First-principles data

r²SCAN+U predicts that tetragonal OsVO4 in I4_1md, No. 109 has a maximum local magnetic moment of 1.03 μB and a μ0M of 0.00 T. r²SCAN+rVV10 predicts that glassy Si0.77Al0.23O1.885 (remark: a learned potential made the glass; the cells have voids) has a harmonic lattice specific heat CV at 500 K of 0.979 kJ/(kg K) and a harmonic lattice specific heat CV at 600 K of 1.04 kJ/(kg K). WC predicts that tetragonal ZrPd2Cu in I4/mmm, No. 139 has a calculated electronic band gap of 0.00 eV. DFT-r2SCAN predicts that tetragonal Ba2Pt4CuIn3 in P-4m2, No. 115 has a reflectance at a wavelength of 450 nm of 48 %, a reflectance at a wavelength of 550 nm of 51 %, a reflectance at a wavelength of 633 nm of 57 % and a reflectance at a wavelength of 650 nm of 58 %.